* In2GaSnSe6 [#15]: r2SCAN+rVV10 absolute value of eQV_zz/h at the gallium nucleus 16.6 MHz, Ga NQR frequency ν_NQR (highest line) 9.53 MHz, Vzz(Sn) -3.84 ×10²¹ V/m², asymmetry parameter η of the Sn EFG tensor 0.44
* LaY2ScO [#123]: DFT-r2SCAN absolute value of eQV_zz/h at the oxygen nucleus 0.524 MHz, O NQR frequency ν_NQR (highest line) 0.157 MHz
* Cu2HfGe [Cmcm]: DFT-r2SCAN absolute value of eQV_zz/h at the hafnium nucleus 429 MHz, Hf NQR frequency ν_NQR (highest line) 87.3 MHz, Vzz(Ge) 9.41 ×10²¹ V/m², asymmetry parameter η of the Ge EFG tensor 0.49, absolute value of eQV_zz/h at the germanium nucleus 44.6 MHz, Ge NQR frequency ν_NQR (highest line) 7.29 MHz
* BaLaGe2 [#63]: DFT-r2SCAN absolute value of eQV_zz/h at the lanthanum nucleus 46.2 MHz, La NQR frequency ν_NQR (highest line) 9.82 MHz, Vzz(Ge) -9.80 ×10²¹ V/m², asymmetry parameter η of the Ge EFG tensor 0.83, absolute value of eQV_zz/h at the germanium nucleus 46.4 MHz, Ge NQR frequency ν_NQR (highest line) 7.29 MHz
* Ti2VAuC [#123]: DFT-r2SCAN absolute value of eQV_zz/h at the vanadium nucleus 14.1 MHz, V NQR frequency ν_NQR (highest line) 3.01 MHz, Vzz(C) -0.63 ×10²¹ V/m², asymmetry parameter η of the C EFG tensor 0.11
* LiLa2Ir4Ge3 [#115]: DFT-r2SCAN absolute value of eQV_zz/h at the lanthanum nucleus 35.6 MHz, La NQR frequency ν_NQR (highest line) 7.56 MHz
* ScIn(PO4)2 [I-4m2]: DFT-r2SCAN absolute value of eQV_zz/h at the indium nucleus 16.1 MHz, In NQR frequency ν_NQR (highest line) 2.68 MHz
* CaTi2TeO8 [#12]: DFT-r2SCAN absolute value of eQV_zz/h at the titanium nucleus 33.1 MHz, Ti NQR frequency ν_NQR (highest line) 7.04 MHz, Vzz(Te) -5.63 ×10²¹ V/m², asymmetry parameter η of the Te EFG tensor 0.62
* C16H16BrNO5 [#4]: r2SCAN+rVV10 absolute value of eQV_zz/h at the bromine nucleus 537 MHz, Br NQR frequency ν_NQR (highest line) 269 MHz
* Ba3Ca2Ge2N6 [#15]: DFT-r2SCAN absolute value of eQV_zz/h at the germanium nucleus 36.4 MHz, Ge NQR frequency ν_NQR (highest line) 5.89 MHz
* NiZnGa [#47]: DFT-r2SCAN absolute value of eQV_zz/h at the zinc nucleus 31.5 MHz, Zn NQR frequency ν_NQR (highest line) 9.16 MHz, Vzz(Ga) 16.2 ×10²¹ V/m², asymmetry parameter η of the Ga EFG tensor 0.59, absolute value of eQV_zz/h at the gallium nucleus 66.8 MHz, Ga NQR frequency ν_NQR (highest line) 35.3 MHz
* CaBiGaO4 [#63]: DFT-r2SCAN absolute value of eQV_zz/h at the bismuth nucleus 305 MHz, Bi NQR frequency ν_NQR (highest line) 49.3 MHz, Vzz(Ga) 9.08 ×10²¹ V/m², asymmetry parameter η of the Ga EFG tensor 0.38, absolute value of eQV_zz/h at the gallium nucleus 37.5 MHz, Ga NQR frequency ν_NQR (highest line) 19.2 MHz
* C19H7BF10O [#2]: r2SCAN+rVV10 absolute value of eQV_zz/h at the oxygen nucleus 8.50 MHz, O NQR frequency ν_NQR (highest line) 2.52 MHz
* Hf2MnIr [P4/mmm]: DFT-r2SCAN absolute value of eQV_zz/h at the manganese nucleus 22.9 MHz, Mn NQR frequency ν_NQR (highest line) 6.86 MHz
* RbVBr5 [#44]: r2SCAN+U+rVV10 absolute value of eQV_zz/h at the vanadium nucleus 13.8 MHz, V NQR frequency ν_NQR (highest line) 2.94 MHz
* KHg(CN)2Cl·H2O [#62]: r2SCAN+rVV10 absolute value of eQV_zz/h at the oxygen nucleus 9.19 MHz, O NQR frequency ν_NQR (highest line) 2.51 MHz, Vzz(Cl) -3.45 ×10²¹ V/m², asymmetry parameter η of the Cl EFG tensor 0.59, absolute value of eQV_zz/h at the chlorine nucleus 6.81 MHz, Cl NQR frequency ν_NQR (highest line) 3.60 MHz